DFT results

According to HSE06, a Cr_Hf center in Hf3O3N2 (Cmcm) (at (0, 0.14, 0.56), Wyckoff 8f) has a (+/2+) level relative to the valence band maximum of 0.43 eV, a (+/2+) level's depth below the conduction band minimum of 4.15 eV, a (0/+) level relative to the valence band maximum of 0.79 eV, a (0/+) level's depth below the conduction band minimum of 3.79 eV, a (-/0) level relative to the valence band maximum of 1.42 eV and a (-/0) level's depth below the conduction band minimum of 3.16 eV.
At the MS1 level, La2Si2O7 (C2/m) (remark: doubtful) shows a hole conductivity effective mass (directional harmonic mean) of 2.379 m0.
According to r2SCAN+U+rVV10, KTlMn2Br6 (C2/c) has a largest magnetic moment from the spin density integrated over an atomic sphere of 4.40 μB and a min E(other magnetic orders) − min E(altermagnetic orders) of -0.5 meV per magnetic atom.
According to r2SCAN+rVV10, CuMg2AlTe4 (I-42m) has a calculated bandgap of 1.9 eV.
At the r2SCAN level, LaAsO3 (P21/c) shows a hole effective mass at 11° from the a axis of 0.91 m0, a hole mass along the b-axis of 14 m0 and a hole mass 11° off the ab-plane normal of 15 m0.
According to r2SCAN, YMgAg (P-62m) has a bulk modulus of 62 GPa.
According to HSE06, C13H10N4S (C2/c) has a calculated lowest direct bandgap of 2.25 eV and a calculated band-gap energy (incl. SOC) of 2.25 eV.
At the r2SCAN+rVV10 level, a-La2O3–TiO2–ZrO2–Ta2O5 (44.4 mol% La2O3, 37 mol% TiO2, 14.8 mol% ZrO2, 3.7 mol% Ta2O5) (remark: a learned potential made the glass; this method failed its lab check; its conductivities tend to be low) shows a κ_AF at 300 K of 0.751 W/(m K) and a D_th at 300 K of 0.337 mm²/s.
At the r2SCAN+rVV10 level, P-3m1 Mg(OH)2(0001) on Fm-3m Rh(111) (remark: this method missed its lab check) shows a total (electronic + ionic) dielectric constant of the film's bulk phase along the interface normal of 4.10 and a bulk high-frequency dielectric constant of the film material along the film normal of 2.56.
According to r2SCAN+rVV10, SmPaSe4 (C2/m) has a distance between the nearest protactinium and selenium atoms of 2.73 Å and a distance between the nearest samarium and selenium atoms of 2.90 Å.
According to r2SCAN, RbPm2F7 (Cmmm) (remark: 4f levels left out) has a distance to the convex hull of 74 meV per atom and a density of 4.44 g cm⁻³.
According to r2SCAN, MnNi5 (Cmmm) has a free-carrier plasma frequency of 5.39 eV, a root mean square (RMS) electron velocity on the Fermi surface of 4.43 ×10⁵ m/s, a product of electrical resistivity ρ and carrier mean free path λ of 9.65 ×10⁻¹⁶ Ω m², a lowest free-carrier plasma energy of 5.20 eV, a highest plasma frequency ω_p in any direction of 5.67 eV and a ρλ along the most favorable axis of 8.81 ×10⁻¹⁶ Ω m².
At the r2SCAN level, VGaAl (I4/mmm) shows a number of electrons in occupied 3p states per Al atom of 2.1 and a DOS-weighted average of E − E_F over occupied Al 3p states of -3.80 eV.
According to r2SCAN with HSE06 band edges, O-terminated diamond(100) covered by ZrNi (remark: this method failed its lab check) has a Schottky barrier height for electrons of 3.29 eV and a Schottky barrier height for holes of 2.01 eV.
At the r2SCAN level, Rh2AlSi (Cmcm) shows a free-carrier plasma frequency of 4.92 eV, a root mean square (RMS) electron velocity on the Fermi surface of 6.34 ×10⁵ m/s, a product of electrical resistivity ρ and carrier mean free path λ of 13.9 ×10⁻¹⁶ Ω m², a lowest free-carrier plasma energy of 3.64 eV, a highest plasma frequency ω_p in any direction of 5.81 eV and a ρλ along the most favorable axis of 10.2 ×10⁻¹⁶ Ω m².
According to r2SCAN, Nb4CrMn2Be6 (R-3m) has a cell volume per atom of 13 A^3/atom.
At the r2SCAN level, Ba5In2Al2IrO13Cl (P63/mmc) shows an Al quadrupolar coupling constant C_Q (absolute value) of 5.64 MHz, a highest nuclear quadrupole resonance frequency of aluminum of 1.69 MHz, a V_zz(Cl) of 0.57 ×10²¹ V/m², a Cl quadrupolar asymmetry parameter η_Q of 0.00, a Cl quadrupolar coupling constant C_Q (absolute value) of 1.13 MHz and a highest nuclear quadrupole resonance frequency of chlorine of 0.564 MHz.
According to a calculation of effective masses (r2SCAN on HSE06's structure, without spin-orbit coupling), thortveitite-type indium pyrosilicate has an energy separation between the CBM and the opposite-spin conduction band edge of 0.00 eV, an energy separation to the next conduction band at the CBM of 3.56 eV, a minimum VB1–VB2 splitting over states near the VBM of 0.00 eV, a smallest principal effective mass of holes of 2.43 m0, a largest principal effective mass of holes of 23.5 m0 and a depth of the highest opposite-spin valence state below the valence band maximum of 0.00 eV.
At the r2SCAN level, LaCrFeC2 (I-4m2) shows an unscreened intraband plasma energy of 3.33 eV, a smallest eigenvalue of the unscreened plasma frequency tensor of 3.07 eV, a position of the lowest plasmon resonance of 11.91 eV, a −ε′/ε″ (633 nm) of 0.02, a total solar absorptance of an opaque surface of 48 % and a luminous transmittance T_lum for a 10 nm thin film of 31 %.
At the r2SCAN level, V6Ge5 (Ibam) shows a Bader volume averaged over V sites of 11.0 Å3 and a Bader volume averaged over Ge sites of 18.2 Å3.
At the r2SCAN level, SrCo4B4 (P42/n) shows a magnetic moment at the Co site of 0.57 μB.
At the r2SCAN+rVV10 and r2SCAN level, Ag2MgTiSe4 (I-4) shows an elastic modulus c11 of 66.5 GPa, an elastic modulus c12 of 50.1 GPa, an elastic modulus c13 of 50.1 GPa, an elastic modulus c33 of 61.4 GPa, an elastic modulus c44 of 10.5 GPa and an elastic modulus c66 of 12.4 GPa.
According to r2SCAN, W7Cr (R-3m) has a cell volume per atom of 15 A^3/atom.
According to r2SCAN, the (201) surface plane of V8MoCr2 (C2/m) has an E_vac − E_F of 3.8 eV.
According to EV93, lanthanum indium oxide (P63/mmc) has a calculated bandgap of 2.7 eV.
According to r2SCAN, Ta2IrAl5 (C2/m) has a density of 9.083 g cm⁻³, an avg. NN distance r_NN of 2.760 Å, a lattice parameter a of 9.780 Å, a unit-cell parameter b of 5.613 Å, a c-axis lattice parameter of 5.521 Å and an angle between the a and c axes of the conventional cell of 123.8 degrees.
At the r2SCAN level, TiNb3Al2C2 (P3m1) shows a modulus of rigidity of 122 GPa, a modulus of elasticity of 297 GPa, a Poisson's ratio ν of 0.22, a density of 5.85 g cm⁻³, a modulus of hydrostatic compression of 176 GPa and an A^U of 0.07.
At the r2SCAN+rVV10 level, NaHgAlCl6 (C2) shows a V_zz(Na) of -0.66 ×10²¹ V/m², a Na quadrupolar asymmetry parameter η_Q of 0.78, a Na quadrupolar coupling constant C_Q (absolute value) of 1.65 MHz, a highest nuclear quadrupole resonance frequency of sodium of 0.907 MHz, a V_zz(Al) of -2.02 ×10²¹ V/m² and an Al quadrupolar asymmetry parameter η_Q of 0.53.
According to Boltzmann equation in r2SCAN+rVV10, Rb2Mn3S4 (Ibam) (temperature: 300) (remark: without scattering by spins) has a directionally averaged lattice thermal conductivity κ_L at 300 K from the r2SCAN phonon BTE of 1.88 W/(m K), a minimum principal component of κ_ph(300 K) from the BTE at the r²SCAN level of 1.47 W/(m K) and a ratio of largest to smallest principal lattice thermal conductivity at 300 K from the phonon Boltzmann equation at the r²SCAN level of 1.50.
At the r2SCAN+U+rVV10 level, W2O2Te3Se4Cl8 (Cc) shows a magnitude of the spin contribution to the tungsten magnetic moment in the presence of SOC of 0.33 μB and a total spin magnetic moment with spin-orbit coupling of 1.96 μB per formula unit.
According to r2SCAN, Fe3CoPt4 (Pmma) has a free-carrier plasma frequency of 5.35 eV, a root mean square (RMS) electron velocity on the Fermi surface of 4.92 ×10⁵ m/s, a product of electrical resistivity ρ and carrier mean free path λ of 12.0 ×10⁻¹⁶ Ω m², a lowest free-carrier plasma energy of 5.26 eV, a highest plasma frequency ω_p in any direction of 5.43 eV and a ρλ along the most favorable axis of 10.9 ×10⁻¹⁶ Ω m².
According to HSE06 with spin–orbit coupling, electron transport in YInSeS (P-6m2) has a S (300 K, doping 1e+18 cm⁻³) of -443 uV/K, a S (300 K, doping 1e+19 cm⁻³) of -259 uV/K, a S (300 K, doping 1e+20 cm⁻³) of -148 uV/K and a S (300 K, doping 1e+21 cm⁻³) of -69 uV/K.